Computed values

tetragonal barium peroxide in I4/mmm, start: r²SCAN, carriers: holes
functional: G0W0 from r2SCAN, with spin-orbit coupling where it matters, at 300 K
G0W0 hole density-of-states effective mass: 3.99 m₀